Computed values

Compound	Symmetry	Theory	CV at 50 K [J/(mol K)]	CV at 100 K [J/(mol K)]	CV at 200 K [J/(mol K)]	CV at 298 K [J/(mol K)]	CV at 600 K [J/(mol K)]	CV at 1000 K [J/(mol K)]
Dy2O2(SO4)	C2/c	r2SCAN	28.8	71.1	125.1	156.6	198.9	214.2
Hg2CdSe3	Cc, No. 9	r²SCAN+rVV10	76.2	117.6	139.8	145.2	148.8	149.4